crystal  space group  method  result
PtPbO4  #109  r²SCAN+rVV10  cell volume V (24 atoms) 294.7 Å³; volume per atom 12.28 Å³
BP  P-6m2  DFT-PBEsol  cell volume V (2 atoms) 20.39 Å³; volume per atom 10.19 Å³
thallium astatide  #225  PBEsol+SOC  cell volume V 336.4 Å³; number of atoms in the cell 8
WScC  #129  DFT-PBE  cell volume V 83.40 Å³; number of formula units Z 2
Tl2BaSnTe4  I-42m  r²SCAN+rVV10  cell volume V 561.9 Å³; number of atoms in the cell 16
Cd3HgZn2S6  P3m1  optB88-vdW  cell volume V 291.6 Å³; number of formula units Z 1
Hf6SbN2  #20  DFT-r2SCAN  cell volume V 629.3 Å³; number of formula units Z 4; volume per atom 17.48 Å³
In2RhPd  #225  DFT-PBEsol  cell volume V (16 atoms) 266.9 Å³; volume per atom 16.68 Å³
Er2BiN2  I4/mmm  LDA+U  cell volume V 180.3 Å³; number of formula units Z 2; volume per atom 18.03 Å³
strontium metaantimonate  #12  PET-OMAD-S+D3(BJ) (machine-learned potential)  cell volume V 265.5 Å³; number of formula units Z 2
TaP4  P4/mmm  DFT-PBEsol  cell volume V 81.78 Å³; number of formula units Z 1
GaMgLa  #187  SevenNet-0 (machine-learned potential)  cell volume V 76.63 Å³; number of formula units Z 1
Y4BaLi2Te6  #156  DFT-r2SCAN  cell volume V (Z = 1) 387.1 Å³
1T'-tantalum ditelluride  -  vdW-DF3-opt2  cell volume V (Z = 6) 471.2 Å³
ThSi2-type barium digermanide  #141  DFT-r2SCAN  cell volume V (Z = 4) 338.6 Å³; volume per atom 28.22 Å³
Pb4SnTe5  R-3m  r²SCAN+rVV10  cell volume V (hexagonal axes, Z = 3) 1011 Å³